First-principles data

C17H16O5 [P-1, triclinic]
functional: r²SCAN+rVV10
energy above hull: 275 meV/atom
cohesive energy: 5.00 eV/atom
density: 1.46 g/cm³

Ac4Al3VO12 [Im-3m]
functional: r²SCAN+U
energy above hull: 4 meV/atom
density: 8.68 g/cm³
formation energy with spin-orbit coupling: -3.571 eV/atom

Na2Pt(BO3)2 [R-3, rhombohedral]
functional: r2SCAN
energy above hull: 11 meV/atom
cohesive energy: 5.32 eV/atom
density: 5.30 g/cm³
formation energy with spin-orbit coupling: -1.944 eV/atom

AgAuO2 [Pmna, orthorhombic]
functional: r2SCAN
energy above hull: 13 meV/atom
cohesive energy: 3.20 eV/atom
density: 9.54 g/cm³
formation energy with spin-orbit coupling: -0.232 eV/atom

Na4ThW4O16 [I4_1/a, tetragonal]
functional: r2SCAN
energy above hull: 0.0 meV/atom
cohesive energy: 6.08 eV/atom
density: 5.62 g/cm³
formation energy with spin-orbit coupling: -2.567 eV/atom

Rb2Ag2SeS [Amm2]
functional: r²SCAN+rVV10
energy above hull: 45 meV/atom
cohesive energy: 3.04 eV/atom
density: 4.13 g/cm³

RaPb(SO4)2 [Pmc2_1, orthorhombic]
functional: r2SCAN
energy above hull: 9 meV/atom
cohesive energy: 4.73 eV/atom
density: 6.04 g/cm³
formation energy with spin-orbit coupling: -1.958 eV/atom

alpha-Mg3Sb2
functional: r²SCAN+rVV10
energy above hull: 7 meV/atom
cohesive energy: 2.69 eV/atom
density: 4.05 g/cm³
formation energy with spin-orbit coupling: -0.485 eV/atom
experimental value: density 4 g/cm³ (hexagonal), formation enthalpy -300 kJ/mol (hexagonal, 298 K)